Simulation summary

r²SCAN predicts that orthorhombic ordered GaP0.25Sb0.75 (Cmmm) has a N(E) within ~0.2 eV of E_F of 0.494 states/eV per atom.

r2SCAN+rVV10 shifted to the HSE06 gap gives monoclinic Pb7Bi4Se13 (C2/m) a n(0) of 3.98, an electronic part of the relative permittivity (ε_el) of 15.8, a refractive index n (λ = 589 nm) of 5.47, a Δn(λ → ∞) of 0.441, a birefringence at 589 nm of 1.029 and a threshold energy for direct absorption of 1 per micrometer of 1.38 eV.

r²SCAN gives monoclinic K4Na2TeO6 (P21/c) a hydrostatic pressure coefficient of the energy gap of 109 meV/GPa, a theoretical derivative of the band gap with respect to ln V of -5.82 eV, a theoretical direct-gap volume deformation potential a_V of -5.82 eV and a bulk modulus −V(∂P/∂V) of 53.6 GPa.

r²SCAN predicts that tetragonal Pt4Cu3Ge (I4/mmm) has a partial DOS of Pt 5d states at E_F per eV and Pt atom of 0.31, a partial DOS of Cu 3d states at E_F per eV and Cu atom of 0.19, a partial DOS of Ge 4s states at E_F per eV and Ge atom of 0.053 and a partial DOS of Ge 4p states at E_F per eV and Ge atom of 0.29.

r2SCAN+rVV10 gives glassy 97.4SiO2·2.6La2O3 (remark: a learned potential made the glass; the cells have voids; this method failed its lab check; its conductivities tend to be low) an Allen–Feldman thermal conductivity κ_AF at 300 K of 0.856 W/m-K and a 300 K thermal diffusivity of 0.528 mm²/s.

r2SCAN+rVV10 gives orthorhombic ZnGeAsP (I212121) a total magnetic moment per atom of 0.00 Bohr magnetons per atom.

HSE06 gives an In vacancy (V_In) in monoclinic Bi3InMo2O12 (C2/c) (remark: further charges may be stable) an ε(2+/1+) − E_v of 0.65 eV, an E_c − ε(2+/1+) of 3.30 eV, an ε(1+/3-) − E_v of 1.70 eV and an E_c − ε(1+/3-) of 2.26 eV.

r2SCAN+rVV10 gives melt-quenched amorphous Si0.76Ga0.24O1.88 (remark: a learned potential made the glass) an ε_∞ of 2.33 and a static permittivity ε_s of 4.94.

r2SCAN+U and HSE06 predicts that ZnMn2SnO6 (R3) has an elastic modulus c11 of 309 GPa, an elastic modulus c12 of 150 GPa, an elastic modulus c13 of 109 GPa, an elastic modulus c33 of 234 GPa, an elastic modulus c44 of 49.1 GPa and an elastic modulus c14 of 13.5 GPa.

GGA-PBEsol predicts that rhombohedral Cs4BeAsP (R3m) has a reciprocal of the direction-averaged inverse hole effective mass of 1.062 m_e.

r2SCAN+rVV10 gives La2GeBi (Cmcm) a DOS at the Fermi level (SOC included) of 0.53 per eV per atom.

r²SCAN gives Ba2Mg3F10 (C2/m) a hole mass along the b-axis of 16 m_e, a hole effective mass at 12 degrees from the crystallographic c direction of 22 m_e and a hole mass 12° off the bc-plane normal of 26 m_e.